Simulation summary

| Crystal | Space group | Method | Result |
|---|---|---|---|
| SrEu2V2O8 | R-3m | DFT (r2SCAN) | volume of the conventional unit cell (hexagonal axes, 39 atoms) 535.1 Å³ |
| VHf2MoC4 | Pmmm | DFT-PBEsol | volume of the conventional unit cell 86.54 Å³; number of atoms in the cell 8 |
| NbAu2 | P6/mmm | PBEsol+SOC | volume of the conventional unit cell (Z = 1) 50.23 Å³ |
| Al5Ga3N4As4 | R3m | PET-MAD-S 1.6 (machine-learned potential) | volume of the conventional unit cell (hexagonal axes, 48 atoms) 771.1 Å³; volume per atom 16.06 Å³ |
| Ti8Ni8In3 | P4/m | DFT (r2SCAN) | volume of the conventional unit cell 287.9 Å³; number of formula units Z 1 |
| CdSe2 | Fm-3m | DFT-PBEsol | volume of the conventional unit cell 285.0 Å³; number of atoms in the cell 12 |
| Mg2C3 | Pnnm | AM05 | volume of the conventional unit cell (10 atoms) 125.4 Å³ |
| Ta29AsN50 | Amm2 | DFT (r2SCAN) | volume of the conventional unit cell (Z = 2) 2037 Å³ |
| AuHf2O5 | P21/c | r2SCAN+U | volume of the conventional unit cell (Z = 4) 430.1 Å³ |
| Cu3CdFe4O12 | Im-3 | DFT (r2SCAN) | volume of the conventional unit cell 378.8 Å³; number of atoms in the cell 40 |
| Ca2ZnGa | Fm-3m | SCAN | volume of the conventional unit cell (Z = 4) 387.7 Å³ |
| YNiRuIrPdZn | P21/c | DFT (r2SCAN) | volume of the conventional unit cell 1131 Å³; number of formula units Z 12; volume per atom 15.71 Å³ |
| BaZnOSe | Pm | DFT-PBE | volume of the conventional unit cell (Z = 4) 370.6 Å³; volume per atom 23.16 Å³ |
| Al2SeSCl2 | Pm | PET-OMAD-S+D3(BJ) (machine-learned potential) | volume of the conventional unit cell (6 atoms) 139.3 Å³ |
| CeCr(BO3)2 | R-3 | r2SCAN+U | volume of the conventional unit cell (hexagonal axes, Z = 3) 326.7 Å³ |
| AlSiTe3 | P-31m | optPBE-vdW | volume of the conventional unit cell (10 atoms) 305.8 Å³ |